[DFT (r2SCAN)] EuNiIn4 (Cmcm): In 5s electron count per atom (filled states) = 1.1, occupied In 5s band centre relative to E_F = -5.59 eV, In 5p electron count per atom (filled states) = 2.0, occupied In 5p band centre relative to E_F = -3.07 eV
[DFT (r2SCAN)] Ti6Al4N3 (R-3m): modulus of rigidity = 105 GPa, Young's modulus E = 258 GPa
[r²SCAN+U] Ca2ScWO6 (C2/m, no. 12): bulk modulus K = 168 GPa
[DFT (r2SCAN)] Nb4NiP (P4/mcc, no. 124): resistivity ρ_a at T = 300 K = 88 uOhm cm, ρ (I ∥ c) at 300 K = 52 uOhm cm
[hybrid DFT (HSE06)] AgBO2 (C2/c), (001) surface, 3.8 Å film: theoretical band gap = 4.38 eV
[optPBE-vdW] rhombohedral NaN3, relaxed from R3m: mean atomic volume = 14.7 Å³/atom
[r²SCAN+U] Ca4Ni3CoSi8O24 (P2, no. 3): modulus of rigidity = 68.0 GPa, Young's modulus E = 172 GPa, Poisson ratio = 0.27, mass density = 3.79 g/cm³, bulk modulus B = 119 GPa, A^U = 0.40
[hybrid DFT (HSE06)] Cs3TlMn2Cl9 (P-3m1, no. 164): theoretical minimum direct band gap = 0.63 eV
[DFT (r2SCAN)] SrCa4Rh (Immm, no. 71) (remark: elastically unstable): mass density = 2.55 g/cm³
[HSE06 with spin–orbit coupling] NaMgSb (P4/nmm), holes: 900 K Seebeck coefficient when doped to 1e+18 carriers per cubic centimeter = 685 μV K⁻¹, 900 K Seebeck coefficient when doped to 1e+19 carriers per cubic centimeter = 489 μV K⁻¹, 900 K Seebeck coefficient when doped to 1e+20 carriers per cubic centimeter = 299 μV K⁻¹, 900 K Seebeck coefficient when doped to 1e+21 carriers per cubic centimeter = 132 μV K⁻¹
[r²SCAN+rVV10] TiNbTe4 (C2/m): interband contribution to ε_2 at 0.5 eV = 33, interband contribution to ε_2 at 0.75 eV = 22, interband contribution to ε_2 at 1 eV = 18, interband contribution to ε_2 at 1.25 eV = 13, interband contribution to ε_2 at 1.5 eV = 11, interband contribution to ε_2 at 2 eV = 6.8
[r²SCAN+rVV10] BeFeF4(0 1 0) (Cmcm, no. 63): surface energy σ = 0.63 J/m2
[HSE06 with spin–orbit coupling] rock-salt CdS (Fm-3m, no. 225), mobile electrons: 600 K Seebeck coefficient when doped to 1e+18 carriers per cubic centimeter = -494 μV K⁻¹, 600 K Seebeck coefficient when doped to 1e+19 carriers per cubic centimeter = -299 μV K⁻¹, 600 K Seebeck coefficient when doped to 1e+20 carriers per cubic centimeter = -124 μV K⁻¹
[r²SCAN+rVV10] C8H8N2O2S4Zn (P-1, no. 2): modulus of rigidity = 5.4 GPa, Young's modulus E = 14.3 GPa, Poisson ratio = 0.31, mass density = 1.98 g/cm³, bulk modulus B = 11.7 GPa, A^U = 2.9
[DFT (r2SCAN)] Ca2Ag3AuGa4 (P-4m2, no. 115): real part of the dielectric constant at a wavelength of 633 nm = -16, imaginary part of the dielectric constant at a wavelength of 633 nm = 12
[r²SCAN+U] Be3Fe4Si3O12Se (P2, no. 3): average QTAIM charge of Be = 1.77 e, average QTAIM charge of Fe = 1.38 e, average QTAIM charge of Si = 3.32 e, average QTAIM charge of O = -1.64 e, average QTAIM charge of Se = -1.10 e